Simulation summary

monoclinic NaAgAs$_2$O$_6$ in C2/c was studied in r2SCAN, where its unit cell volume equals 547.6 Å³ and its number of formula units Z equals 4. Within SevenNet-l3i5 (machine-learned potential), monoclinic InAl$_3$O$_6$ in Cm is found to have a unit cell volume of 215.4 Å³, a number of formula units Z of 2 and a volume per atom of 10.77 Å³. tetragonal Ta$_2$Cr in I4/mmm was studied in HSEsol+SOC, where its unit cell volume (Z = 2) equals 92.78 Å³. Within r2SCAN, rhombohedral GdBrF$_2$ in R-3m is found to have a unit cell volume (hexagonal axes, Z = 6) of 450.2 Å³. Within r2SCAN, orthorhombic V$_{12}$IrSi$_3$ in Pmmm is found to have a volume of the unit cell (Z = 1) of 207.2 Å³. BaSr2Nb2O8 in R3m was studied in PBEsol, where its unit cell volume (hexagonal axes) equals 626.1 Å³ and its number of atoms in the cell equals 39. Within r2SCAN, trigonal CrMnSb$_2$ in P-3m1 is found to have a conventional cell volume (4 atoms) of 86.68 Å³. rhombohedral SrRuZnH$_6$ in R3m was studied in r2SCAN, where its unit cell volume (hexagonal axes) equals 292.0 Å³ and its number of formula units Z equals 3. Within PBE, cubic Ho$_4$NiCd in F-43m is found to have a cell volume of 2416 Å³ and a number of atoms in the cell of 96. Within MACE-MPA-0 (machine-learned potential), Fe3AlSi2 in P4/mmm is found to have a conventional cell volume of 63.71 Å³ and a number of formula units Z of 1. Within PET-MAD-S 1.6 (machine-learned potential), tetragonal Cu$_2$ZnSnS$_4$ in I-42m is found to have a unit cell volume (16 atoms) of 317.9 Å³. Within r2SCAN, rhombohedral Mg$_4$ZnSe$_5$ in R-3m is found to have a conventional cell volume (hexagonal axes) of 604.5 Å³ and a number of formula units Z of 3. Within PBEsol, CrPdNi4 in F-43m (remark: not the ground state) is found to have a volume of the conventional unit cell (24 atoms) of 277.1 Å³. Within optB86b-vdW, rhombohedral PbGe$_3$ in R3m is found to have a cell volume (hexagonal axes) of 680.5 Å³ and a number of atoms in the cell of 24. Within PBEsol, tetragonal AgY$_3$As$_2$Te$_2$ in P-4m2 (remark: doubtful: it relaxed to a cell whose proportions differ from the given one's by over 8%) is found to have a volume of the conventional unit cell (Z = 1) of 236.0 Å³. Within r2SCAN, cubic Ti$_7$Pt$_6$Cu$_3$N$_3$ in Pm-3m is found to have a cell volume (38 atoms) of 495.1 Å³ and a volume per atom of 13.03 Å³. Within r2SCAN, rhombohedral BeB$_2$N$_2$ in R-3m is found to have a unit cell volume (hexagonal axes, Z = 3) of 105.8 Å³. Within r2SCAN, Ca3Ag2In9 in Immm is found to have a unit cell volume (28 atoms) of 698.3 Å³. tetragonal Sr$_3$Hf$_2$SnO$_9$ in P4/mmm was studied in PBEsol, where its volume of the conventional unit cell equals 205.9 Å³ and its number of atoms in the cell equals 15. Within PBEsol, orthorhombic LaScO3 in Pnma is found to have a volume of the conventional unit cell of 261.4 Å³, a number of atoms in the cell of 20 and a volume per atom of 13.07 Å³. Within r2SCAN, monoclinic Mg$_8$Pd$_2$Zn in Cm is found to have a volume of the conventional unit cell of 418.9 Å³ and a number of formula units Z of 2. sulvanite Cu$_3$VS$_4$ was studied in r²SCAN+D3, where its unit cell volume equals 151.0 Å³, its number of atoms in the cell equals 8 and its volume per atom equals 18.87 Å³. Within PBEsol, Sc2ZrPdPt2 in C2/c is found to have a volume of the unit cell of 440.0 Å³ and a number of formula units Z of 4. Within r2SCAN, orthorhombic NdGaO$_3$ is found to have a conventional cell volume (20 atoms) of 231.4 Å³.